We ran r2SCAN+rVV10 on Pnma LaCrO3(001) on Pnma CaTiO3(001) and found that its work of separation is 3.27 J m-2, its closest atomic contact across the interface is 1.96 angstrom and its interface dipole potential step ΔV is 0.12 eV.
We ran r²SCAN on Ca2LaTaO6 (calcium lanthanum tantalum oxide) (space group R-3, no. 148) and found that its lowest zone-center optical phonon frequency (negative if imaginary) is 117.8 cm-1, its ⟨ε_∞⟩ is 4.059, its long-wavelength refractive index n_∞ averaged over polarisation directions is 2.015 and its birefringence (n_e − n_o) is -0.008.
When NpGa6 (space group P4/mmm) is calculated with PET-OMat-S (machine-learned potential), the atomic volume is 30.4 Å³/atom.
We ran r2SCAN+SOC on Ba3Sn2S7 (barium tin sulfide) (space group P2_1/c, no. 14) and found that its magnitude of the valence-band spin splitting is 0.00 meV, its valence-band spin-splitting coefficient α is 0.00 eV Å, its conduction band spin-splitting energy is 0.00 meV and its SOC-induced spin-splitting parameter α (conduction band) is 0.00 eV Å.
When Zn3Te2Se (space group Cc, no. 9) is calculated with r2SCAN+rVV10 and r2SCAN, the longitudinal piezoelectric e constant maximised over direction is 0.05 C/m2, the longitudinal piezoelectric d constant maximised over direction is 0.6 pC/N, the largest shear piezoelectric modulus d is 1.0 pC/N, the hydrostatic charge coefficient d_h (absolute value) is 0.1 pC/N, the largest longitudinal open-circuit electric field per unit uniaxial stress is 6.8 mV m/N and the maximum thickness-mode electromechanical coupling coefficient k_t² is 0.0 %.
We ran HSE06 on a Ge-vacancy complex in c-Si and found that its pair binding energy (positive means attraction) for Ge_Si⁰ + V_Si²⁺ -> (Ge_Si-V_Si)²⁺ is 0.25 eV, its pair binding energy (positive means attraction) for Ge_Si⁰ + V_Si¹⁺ -> (Ge_Si-V_Si)¹⁺ is 0.25 eV, its pair binding energy (positive means attraction) for Ge_Si⁰ + V_Si⁰ -> (Ge_Si-V_Si)⁰ is 0.22 eV and its pair binding energy (positive means attraction) for Ge_Si⁰ + V_Si¹⁻ -> (Ge_Si-V_Si)¹⁻ is 0.23 eV.
We ran r2SCAN+U+rVV10 on the (0001) CdI2-type VCl2 surface (terminated by Cl over V, from the bulk band edges) and found that its VBM depth below vacuum is 6.00 eV.
When Sc2Br3 (space group C2/m) is calculated with r2SCAN+rVV10, the VB1–VB2 splitting is 0.17 eV.
We ran r2SCAN+U+rVV10 on Rb2CdFeCl6 (rubidium cadmium iron chloride) (space group C2/m, no. 12) and found that its Rb 4p PDOS per atom integrated over occupied states is 6.0, its centroid of the occupied Rb 4p PDOS (E_VBM = 0) is -9.52 eV, its Cd 4d PDOS per atom integrated over occupied states is 10, its centroid of the occupied Cd 4d PDOS (E_VBM = 0) is -7.55 eV, its Fe 3d PDOS per atom integrated over occupied states is 6.2 and its centroid of the occupied Fe 3d PDOS (E_VBM = 0) is -3.46 eV.
When Zr2Rh5Sb (space group Pbam) is calculated with r²SCAN, the shortest Rh–Sb bond length is 2.65 angstrom and the shortest Zr–Rh bond length is 2.70 angstrom.
We ran r²SCAN on intermetallic V4CrMn5 (space group P4/mmm, no. 123) and found that its electronic density of states at the Fermi level N(E_F) is 0.55 per eV per atom.
We ran r²SCAN on InP(110) covered by Cr3Ge and found that its interface energy is 1.59 J m-2.